Calculated properties

1. SrMgCoN2 [C2/m, #12]: DFT (r2SCAN) compression modulus 76 GPa
2. Cu2SiSe3 [Cmc21]: DFT (r2SCAN) compression modulus 72 GPa
3. CePd2Al2In6 [C2/m, #12]: PET-OMat-S (machine-learned potential) compression modulus 63 GPa
4. Y4SiSe3 [R-3m, #166]: DFT (PBEsol) compression modulus 78 GPa
5. La3PtGa3 [C2/m]: DFT (r2SCAN) compression modulus 60 GPa
6. Ta2NbSi2 [P4/mbm, #127]: DFT (r2SCAN) compression modulus 217 GPa
7. W2Al3C5 [R-3m, #166]: PET-OMat-S (machine-learned potential) compression modulus 232 GPa
8. LaPdGaAl2 [Imm2, #44]: PET-MAD-S 1.6 (machine-learned potential) compression modulus 76 GPa